Calculated properties

Crystal & Symmetry & System & Theory & Result \\
\hline
EuIr2Ge2 & I4/mmm & - & PBEsol & lowest Γ-point phonon frequency excluding acoustic modes (imaginary reported as negative) 99.96 1/cm \\
NbPd14Au & P4/mmm & - & r2SCAN & Nb-4d N(E$_{F}$) per eV per Nb atom 0.29; Pd-4d N(E$_{F}$) per eV per Pd atom 0.87; Au-5d N(E$_{F}$) per eV per Au atom 0.13 \\
KBiHgF$_{6}$ & P-31c & - & r2SCAN & m$_{n}$* parallel to the (001) plane 11 m0; m$_{e}$*[001] 3.4 m0 \\
YOsB4 & Pbam & - & r2SCAN & V$_{zz}$(Y) 3.60 ×10²¹ V/m²; (V$_{xx}$ − V$_{yy}$)/V$_{zz}$ at the Y site 0.29 \\
Co7Al & Fm-3m & - & optB86b-vdW & V/N 10.8 Å³/atom \\
Ti$_{5}$Zn$_{2}$In & I4/mmm & - & r2SCAN & formation enthalpy -0.21 eV per atom \\
Ba$_{3}$Au$_{4}$Sb$_{2}$ & C2/m & - & r2SCAN+rVV10 & Ba-5d N(E$_{F}$) per eV per Ba atom 0.21; Au-5d N(E$_{F}$) per eV per Au atom 0.071; Sb-5s N(E$_{F}$) per eV per Sb atom 0.015; Sb-5p N(E$_{F}$) per eV per Sb atom 0.39 \\
NiSnS & P2$_{1}$3 & - & r2SCAN & L* (CIELAB colour) 74; CIELAB a* 1; CIELAB b* -1; C* 1 \\
ordered WIn$_{0.5}$Ga$_{0.5}$O$_{4}$ & Imm2 & at p = 4.5 GPa & MACE-MPA-0 (machine-learned potential) & lowest Γ-point phonon frequency excluding acoustic modes (imaginary reported as negative) 74.53 1/cm \\
KH & Fm-3m & (110) surface, ending in KH over KH & r2SCAN & surface energy 0.34 J m⁻² \\
Cs$_{2}$RbV$_{3}$F$_{12}$ & P-1 & - & r2SCAN+U & V$_{zz}$(Cs) -3.25 ×10²¹ V/m²; (V$_{xx}$ − V$_{yy}$)/V$_{zz}$ at the Cs site 0.50; magnitude of the Cs quadrupole coupling constant 0.269 MHz; highest-frequency Cs NQR line 0.056 MHz; V$_{zz}$(Rb) -5.02 ×10²¹ V/m²; (V$_{xx}$ − V$_{yy}$)/V$_{zz}$ at the Rb site 0.11 \\
4H-SnS$_{2}$ & - & tin vacancy defect (Vac$_\text{Sn}$), under the most favorable growth conditions for the defect & r2SCAN+rVV10 with HSE06 band edges & ΔE$_{f}$(q = +4) with the Fermi energy at the VBM -0.76 eV; ΔE$_{f}$(q = +3) with the Fermi energy at the VBM 0.05 eV; ΔE$_{f}$(q = +2) with the Fermi energy at the VBM 0.48 eV; ΔE$_{f}$(q = +1) with the Fermi energy at the VBM 1.42 eV; ΔE$_{f}$(q = 0) with the Fermi energy at the VBM 2.40 eV; ΔE$_{f}$(q = -1) with the Fermi energy at the VBM 4.77 eV \\
MnNi14Ge & P4/mmm & - & r2SCAN & Bader partial charge averaged over Mn sites 0.68 e; Bader partial charge averaged over Ni sites -0.06 e; Bader partial charge averaged over Ge sites 0.17 e \\
Na$_{3}$As (10-10) & P6$_{3}$/mmc & terminated by a half layer of Na over Na$_{2}$As & r2SCAN & surface energy 0.35 J m⁻² \\
HfTiIrCu & F-43m & - & r2SCAN & absorptive part of the interband relative permittivity at 0.5 eV 76; absorptive part of the interband relative permittivity at 0.75 eV 49; absorptive part of the interband relative permittivity at 1 eV 36; absorptive part of the interband relative permittivity at 1.25 eV 38; absorptive part of the interband relative permittivity at 1.5 eV 22; absorptive part of the interband relative permittivity at 2 eV 11 \\
Y$_{4}$Mg$_{3}$Ru$_{2}$ (001) & P2/m & terminated by Mg over Y & r2SCAN & work function Φ 3.33 eV \\